First-principles data

We ran r²SCAN on Ti$_{6}$ON (P-31c) and found that its average interband ε₂ between 800 and 2500 nm is 36.
We ran optB88-vdW on neutral $\mathrm{F_{i}}$ in SrCu$_{3}$O$_{4}$ (Pm-3n) (32-site supercell) and found that its electronic density of states near the Fermi level (within about 0.4 eV) is 0.436 states/eV per atom.
We ran r²SCAN on BaMg$_{2}$PtAl (P4/mmm) and found that its asymmetry parameter of the electric field gradient at Ba is 0.00, its EFG tensor eigenvalue V$_{zz}$ for Mg is -4.54 ×10²¹ V/m² and its asymmetry parameter of the electric field gradient at Mg is 0.14.
When Y$_{4}$Zn$_{2}$S (C2/m) is calculated with r²SCAN (remark: metallic, and in good metals electrons carry most of the heat), the bulk-to-shear modulus ratio is 1.81, the longitudinal wave velocity is 4.75 km s⁻¹, the transverse speed of sound is 2.68 km s⁻¹, the mean sound speed is 2.98 km s⁻¹, the Θ$_{D}$ is 304 K and the minimum phonon thermal conductivity is 0.66 W/m·K.